First-principles data

r²SCAN+U predicts that Mg7 O8 V1 (No. 225) has a largest atomic moment of 2.23 μB, a magnetisation of 0.00 T and a lead of parallel spins over the best other order of -3 meV per magnetic atom.

r2SCAN meta-GGA predicts that HfMnZn2 (R-3m) has a largest atomic moment of 3.65 μB, a magnetisation of 0.00 T, a size of the spin polarisation at Fermi level of 0.00 % and a lead of parallel spins over the best other order of -98 meV per magnetic atom.

r2SCAN meta-GGA predicts that Rb3Pd4F12 (R-3m) has a largest atomic moment of 1.16 μB, a magnetisation of 0.02 T and a size of the spin polarisation at Fermi level of 55 %.

r2SCAN meta-GGA gives Ir1 Mg1 Ni1 (No. 74) (remark: the magnetic order is undecided) a largest atomic moment of 0.05 μB, a magnetisation of 0.02 T, a size of the spin polarisation at Fermi level of 0.00 % and a lead of parallel spins over the best other order of 0.0 meV per magnetic atom.

r2SCAN meta-GGA gives UPdGe (Pnma) a largest atomic moment of 2.38 μB, a magnetisation of 0.00 T, a size of the spin polarisation at Fermi level of 0.00 % and a lead of parallel spins over the best other order of -56 meV per magnetic atom.

r²SCAN+rVV10 predicts that La2 Mo2 Te5 (No. 123) has a largest atomic moment of 0.93 μB, a magnetisation of 0.00 T, a size of the spin polarisation at Fermi level of 0.00 % and a lead of parallel spins over the best other order of -82 meV per magnetic atom.

r²SCAN+U gives Cr1 Li1 O4 Ti1 (No. 74) a largest atomic moment of 2.40 μB, a magnetisation of 0.00 T and a lead of parallel spins over the best other order of -22 meV per magnetic atom.

r2SCAN meta-GGA gives Al5 Be20 Co4 V1 (No. 82) a largest atomic moment of 1.87 μB, a magnetisation of 0.17 T, a size of the spin polarisation at Fermi level of 87 % and a lead of parallel spins over the best other order of 23 meV per magnetic atom.